Simulation summary

Lu$_5$Si$_3$B [#193] | r2SCAN | occupation n_5d per Lu atom: 2.2 | occupied Lu 5d band center relative to the Fermi level: -2.54 eV | occupation n_4f per Lu atom: 14 | occupied Lu 4f band center relative to the Fermi level: -4.55 eV | occupation n_3p per Si atom: 3.1 | occupied Si 3p band center relative to the Fermi level: -2.24 eV
Sr$_3$Ag$_2$Au$_4$ [#12] | r2SCAN | occupation n_4d per Ag atom: 9.9 | occupied Ag 4d band center relative to the Fermi level: -4.87 eV | occupation n_5d per Au atom: 9.8 | occupied Au 5d band center relative to the Fermi level: -4.51 eV
K$_2$BaRhO$_4$ [#119] | r2SCAN | occupation n_3p per K atom: 5.9 | potassium 3p band centre (filled states only, valence band top at zero): -12.66 eV | occupation n_5p per Ba atom: 5.9 | barium 5p band centre (filled states only, valence band top at zero): -11.51 eV | occupation n_4d per Rh atom: 7.0 | rhodium 4d band centre (filled states only, valence band top at zero): -3.37 eV
C$_{18}$H$_{22}$Cl$_4$N$_6$O$_4$Pt [#2] | r2SCAN+rVV10 | occupation n_2p per N atom: 3.2 | nitrogen 2p band centre (filled states only, valence band top at zero): -5.79 eV | occupation n_1s per H atom: 0.7 | hydrogen 1s band centre (filled states only, valence band top at zero): -5.47 eV | occupation n_3p per Cl atom: 5.4 | chlorine 3p band centre (filled states only, valence band top at zero): -1.82 eV
CuAu$_2$Te$_4$ [#12] | r2SCAN | occupation n_3d per Cu atom: 9.7 | occupied Cu 3d band center relative to the Fermi level: -3.04 eV | occupation n_5d per Au atom: 9.6 | occupied Au 5d band center relative to the Fermi level: -4.87 eV | occupation n_5s per Te atom: 1.9 | occupied Te 5s band center relative to the Fermi level: -11.70 eV
CuAuTe$_2$Se$_2$ [#13] | r2SCAN | occupation n_5p per Te atom: 4.1 | occupied Te 5p band center relative to the Fermi level: -3.26 eV | occupation n_4p per Se atom: 4.4 | occupied Se 4p band center relative to the Fermi level: -3.62 eV
C18H22Cl4N10O3Re2 [C2/m] | r2SCAN+rVV10 | occupation n_2p per N atom: 3.2 | nitrogen 2p band centre (filled states only, valence band top at zero): -5.76 eV | occupation n_1s per H atom: 0.7 | hydrogen 1s band centre (filled states only, valence band top at zero): -7.03 eV | occupation n_3p per Cl atom: 5.5 | chlorine 3p band centre (filled states only, valence band top at zero): -2.70 eV
KZnSbSe$_3$ [#11] | r2SCAN+rVV10 | occupation n_3p per K atom: 6.0 | potassium 3p band centre (filled states only, valence band top at zero): -13.63 eV | occupation n_3d per Zn atom: 10 | zinc 3d band centre (filled states only, valence band top at zero): -6.48 eV | occupation n_5s per Sb atom: 1.9 | antimony 5s band centre (filled states only, valence band top at zero): -7.95 eV
Sn2Se3 [Cc] | r2SCAN+rVV10 | occupation n_5s per Sn atom: 1.6 | tin 5s band centre (filled states only, valence band top at zero): -6.81 eV | occupation n_5p per Sn atom: 1.9 | occupation n_4p per Se atom: 4.5 | selenium 4p band centre (filled states only, valence band top at zero): -2.67 eV
Y$_2$HfRh$_5$B$_2$ [#127] | r2SCAN | occupation n_4d per Y atom: 2.0 | occupied Y 4d band center relative to the Fermi level: -3.18 eV | occupation n_5d per Hf atom: 2.8 | occupied Hf 5d band center relative to the Fermi level: -2.88 eV | occupation n_4d per Rh atom: 8.2 | occupied Rh 4d band center relative to the Fermi level: -3.21 eV
Sc$_3$RhIn$_2$ [#65] | r2SCAN | occupation n_3d per Sc atom: 1.8 | occupied Sc 3d band center relative to the Fermi level: -2.00 eV | occupation n_4d per Rh atom: 8.4 | occupied Rh 4d band center relative to the Fermi level: -2.66 eV | occupation n_5s per In atom: 1.2 | occupied In 5s band center relative to the Fermi level: -6.14 eV
CaY$_2$Cu$_9$ [#166] | r2SCAN | occupation n_4d per Y atom: 2.4 | occupied Y 4d band center relative to the Fermi level: -2.44 eV | occupation n_3d per Cu atom: 9.8 | occupied Cu 3d band center relative to the Fermi level: -3.21 eV
Hf$_4$Fe$_3$Ir [#47] | r2SCAN | occupation n_5d per Hf atom: 3.1 | occupied Hf 5d band center relative to the Fermi level: -2.64 eV | occupation n_3d per Fe atom: 6.9 | occupied Fe 3d band center relative to the Fermi level: -1.67 eV | occupation n_5d per Ir atom: 7.9 | occupied Ir 5d band center relative to the Fermi level: -3.79 eV
LaCoSn$_2$Bi [#123] | r2SCAN+rVV10 | occupation n_6p per Bi atom: 3.4 | occupied Bi 6p band center relative to the Fermi level: -2.27 eV
Hf$_5$ZnSn$_3$ [#193] | r2SCAN | occupation n_5p per Sn atom: 3.0 | occupied Sn 5p band center relative to the Fermi level: -2.95 eV
Tb(OH)2Cl [P21/m] | r2SCAN | occupation n_3p per Cl atom: 5.5 | chlorine 3p band centre (filled states only, valence band top at zero): -1.39 eV